First-principles data

Formula & Space group & Case & Functional & Remark & Result & experimental value \\
\hline
orthorhombic Ta2P3Se8 & Pbam, no. 55 & - & r²SCAN+rVV10 & - & states at the Fermi level 0.29 per eV per atom & - \\
ZrSnSe3S & Pmn21 & - & r²SCAN+rVV10 & - & energy above hull 74 meV/atom; cohesive energy 4.43 eV/atom; density 5.15 g/cm³; formation energy with spin-orbit coupling -0.987 eV/atom & - \\
amorphous Ho0.7Ta0.3O1.8 on 4H-SiC & - & - & dielectric-dependent PBE0 & a learned potential made the glass; 4f levels left out & theoretical insulator gap 6.046 eV & - \\
hexagonal K3TeS2 & P-62m, no. 189 & - & r²SCAN+rVV10 shifted to the HSE06 gap & - & refractive index at 589 nm (across c) 1.83; refractive index at 589 nm (along c) 2.99 & - \\
monoclinic CaYV2O6 & Pc, no. 7 & - & r²SCAN+U & - & elastic constant (C44) 111 GPa; elastic constant (C55) 102 GPa; elastic constant (C66) 105 GPa; elastic constant (C15) -8.6 GPa; elastic constant (C25) 2.7 GPa; elastic constant (C35) -4.3 GPa & - \\
monoclinic Ca2HfSnN4 & P2/m, no. 10 & temperature: 600 K & r2SCAN & - & lattice thermal conductivity within one 100 nm grain (a) 3.0 W/(m K); lattice thermal conductivity within one 100 nm grain (b) 4.5 W/(m K); lattice thermal conductivity within one 100 nm grain (c) 2.1 W/(m K) & - \\
tetragonal ScNb4C4 & I4/m, no. 87 & - & RPBE & −2.76 eV on another face & adsorption energy of O by RPBE -1.858 eV & - \\
tetragonal Ca2MgPN & P4/mmm, no. 123 & - & r2SCAN & - & field gradient Vzz (Ca) -8.61 ×10²¹ V/m²; field gradient's asymmetry (Ca) 0.14; quadrupole coupling size (Ca) 8.50 MHz; highest NQR line (Ca) 1.82 MHz; field gradient Vzz (Mg) -6.25 ×10²¹ V/m²; field gradient's asymmetry (Mg) 0.00 & - \\
RbLuO2 & R-3m & at 600 K & r2SCAN & - & frequency below which heat is carried (50%) 83 cm-1; frequency below which heat is carried (90%) 160 cm-1 & - \\
1L-ZrS3 contacted by Al(100) & - & - & r²SCAN+rVV10 & - & unrelaxed work of separation 0.334 J/m²; spacing 3.37 Å; work function of the contact 4.35 eV; change of vacuum level on adding the sheet 0.421 eV & - \\
trigonal Pb5Ge3O11 & P3, no. 143 & - & PBE0 & - & theoretical least direct gap 4.44 eV & band gap 3.2 eV (single crystal, approximate) \\
orthorhombic ScAlSe3 & Pnma, no. 62 & temperature: 300 K & r²SCAN+rVV10 & - & median free path (heat carriers) 71 nm; median speed (heat carriers) 2.0 km/s; median lifetime (heat carriers) 34 ps & - \\
alpha-ZnAl2S4 & - & Al-on-Zn antisite defect (Al_{Zn}), under the most favorable growth conditions for the defect & r²SCAN with HSE06 band edges & - & formation energy with Fermi level at valence band top (charge +1) -2.49 eV; formation energy with Fermi level at valence band top (charge 0) 0.88 eV; formation energy with Fermi level at valence band top (charge -1) 4.53 eV & - \\
m-ZrO2 & - & interstitial Co (Co_{i}) & r²SCAN with HSE06 band edges & - & emission width at 300 K (hole capture at charge +1) 0.68 eV & - \\
triclinic Bi6MgO4(AsO4)4 & P-1, no. 2 & - & r2SCAN & - & energy above hull 0.0 meV/atom; cohesive energy 4.22 eV/atom; density 7.10 g/cm³; formation energy with spin-orbit coupling -1.429 eV/atom & - \\
trigonal K2CoAgH6 & P-3m1, no. 164 & - & r2SCAN & - & distance to the next valence band 0.00 eV & - \\
monoclinic Rb2ThF7 & C2/c, no. 15 & - & r2SCAN & - & formation energy -3.47 eV/atom & - \\
triclinic Ca2MgAl2Si3O12 & P-1, no. 2 & - & r2SCAN & - & field gradient Vzz (Mg) -0.25 ×10²¹ V/m²; field gradient's asymmetry (Mg) 0.25; quadrupole coupling size (Mg) 1.19 MHz; highest NQR line (Mg) 0.354 MHz & - \\
BaMnS3 & Pnma & - & r²SCAN shifted to the HSE06 gap & - & theoretical onset above band gap 0.21 eV; onset of direct absorption at 10 per μm 1.76 eV; direct absorption at 589 nm 18 per μm; efficiency of an ideal solar cell 0.5 μm thick by direct absorption 26.5 % & - \\
tetragonal CsLiHgTe2 & I-4m2, no. 119 & - & r²SCAN+rVV10 & - & formation energy -0.92 eV/atom & - \\
EuPdPt & Imma & - & r2SCAN & - & theoretical band gap 0.00 eV & - \\
orthorhombic La4Te2S3 & Cmce, no. 64 & - & r²SCAN+rVV10 & - & reflectance (450 nm) 29 %; reflectance (550 nm) 24 %; reflectance (633 nm) 19 %; reflectance (650 nm) 18 % & - \\
Mg2Al2S5 & P-3m1 & - & diffusion Monte Carlo on cohesion (with LDA's fixed nodes, against r²SCAN+rVV10) & - & correction by diffusion Monte Carlo to the cohesive energy -0.13 eV per atom & - \\
hexagonal Ru(0001)/tetragonal BaWO4(101) stack & - & - & r²SCAN+rVV10 & - & shortest distance across 2.28 Å; interface dipole 3.07 eV & - \\